{"compound": "C24H24MnN6O4", "space_group": "P-1", "method": "r2SCAN+rVV10", "average volume of nitrogen atoms by Bader partitioning [Å^3]": 13.7, "average volume of hydrogen atoms by Bader partitioning [Å^3]": 6.0, "average volume of manganese atoms by Bader partitioning [Å^3]": 10.1, "average volume of carbon atoms by Bader partitioning [Å^3]": 9.1, "average volume of oxygen atoms by Bader partitioning [Å^3]": 15.0}
{"compound": "Li2Ba2In", "space_group": "P4/mbm", "method": "r2SCAN", "elastic shear modulus [GPa]": 7, "modulus of elasticity [GPa]": 18}
{"compound": "LaBiSe", "space_group": "I4/mmm", "method": "r2SCAN+rVV10", "mean atomic volume [Å³ per atom]": 29.4}
{"compound": "Ba3P4O13 (barium tetraphosphate)", "space_group": "P-1", "system": "300 K", "method": "r2SCAN", "v_median of heat-carrying phonons [km/s]": 1.9}
{"compound": "Ni2GeSi", "space_group": "P21/m", "method": "r2SCAN", "bare intraband plasma frequency ħω_p [eV]": 5.30, "minimum unscreened plasma energy over polarizations [eV]": 4.74, "energy of the lowest plasmon mode [eV]": 19.98, "solar energy absorption of an opaque layer [%]": 45, "VLT (10 nm film) [%]": 21, "energy width ΔE of the hyperbolic window [eV]": 0.00}
{"compound": "MnAgAl2 (110) surface", "space_group": "P4/mmm", "system": "9.8-Å-thick slab", "method": "MS-B86bl", "work function Φ [eV]": 4.51}
{"compound": "Ca2RuH6 (111) surface", "space_group": "Fm-3m", "system": "4.1-Å-thick slab", "method": "PBEsol+DMFT", "largest long-lived d-shell local moment in the paramagnetic state [Bohr magnetons]": 0.000, "largest instantaneous d-shell magnetic moment [Bohr magnetons]": 1.188}
{"compound": "Rb2GdIrO6", "space_group": "Fm-3m", "method": "r2SCAN", "mean atoms-in-molecules (AIM) charge on Rb [e]": 0.85, "mean atoms-in-molecules (AIM) charge on Gd [e]": 2.17, "mean atoms-in-molecules (AIM) charge on Ir [e]": 2.46, "mean atoms-in-molecules (AIM) charge on O [e]": -1.05}